DFT results

compound; symmetry; functional; result
Ag3Zn; Pm-3m; DFT (PBEsol); "unit cell volume 63.99 Å³; number of atoms in the cell 4; volume per atom 16.00 Å³"
platinum dinitride; Pa-3; DFT (PBEsol); "unit cell volume 110.5 Å³; number of formula units Z 4"
Ca3InO; Pm-3m; mBEEF; "unit cell volume 118.8 Å³; number of formula units Z 1"
CSi5; C2/m; DFT (PBE); "unit cell volume 396.0 Å³; number of atoms in the cell 24; volume per atom 16.50 Å³"
Pt4MoTa; Pmmm; PET-MAD-S 1.6 (machine-learned potential); unit cell volume (Z = 1) 92.94 Å³
L10 GaTi; -; DFT (PBEsol); unit cell volume (2 atoms) 30.20 Å³
Cu2Rh5SiB2; P4/mbm; r2SCAN meta-GGA; "unit cell volume 237.0 Å³; number of formula units Z 2; volume per atom 11.85 Å³"
Ti15S28; P312; r2SCAN+rVV10; "unit cell volume 839.8 Å³; number of atoms in the cell 43"
ReTl2F6; P-3m1; r2SCAN meta-GGA; "unit cell volume 149.5 Å³; number of formula units Z 1; volume per atom 16.61 Å³"
fluorite-type Ga2Au; -; vdW-DF2; "unit cell volume 291.0 Å³; number of atoms in the cell 12; volume per atom 24.25 Å³"
Al2ScInO6; P21/c; r2SCAN meta-GGA; unit cell volume (20 atoms) 217.9 Å³
ZrAl2ZnN4; Pm; MACE-MPA-0+D3(BJ) (machine-learned potential); "unit cell volume (8 atoms) 96.02 Å³; volume per atom 12.00 Å³"
ZnRh2Ba2; R-3m; HSE06 hybrid DFT; "unit cell volume (hexagonal axes) 505.5 Å³; number of formula units Z 3"
Sn2LiAs2; R-3m; rev-vdW-DF2; "unit cell volume (hexagonal axes) 354.6 Å³; number of formula units Z 3; volume per atom 23.64 Å³"
Ga2B3As5; R3m; PET-MAD-S 1.6 (machine-learned potential); "unit cell volume (hexagonal axes) 511.7 Å³; number of formula units Z 3"
wurtzite gallium monophosphide; P63mc; DFT-LDA; unit cell volume (Z = 2) 80.24 Å³
La6Ge2SeS3; C2; HSE06 hybrid DFT; "unit cell volume 664.6 Å³; number of atoms in the cell 24; volume per atom 27.69 Å³"
Co2LaB2; I4/mmm; optB88-vdW; unit cell volume (Z = 2) 133.5 Å³
SiC3O8; C2; DFT (PBEsol); unit cell volume (24 atoms) 239.7 Å³
CuAu3; P63/mmc; AM05; "unit cell volume (Z = 2) 125.0 Å³; volume per atom 15.63 Å³"
AuKS; Cmcm; r2SCAN meta-GGA; "unit cell volume 331.0 Å³; number of atoms in the cell 12"
Al2CuAgTe4; I-42m; DFT-LDA; "unit cell volume (Z = 2) 446.0 Å³; volume per atom 27.87 Å³"
Hf2NiO5; Cmcm; PBE+U; "unit cell volume 427.5 Å³; number of atoms in the cell 32"
W2STeSe2; Cm; optB88-vdW; "unit cell volume 530.5 Å³; number of formula units Z 4; volume per atom 22.10 Å³"